formula & symmetry & functional & cell volume per atom [Å³/atom] \\
\hline
orthorhombic Na$_{2}$Pd$_{3}$S$_{4}$ & Immm & r²SCAN & 18.6 \\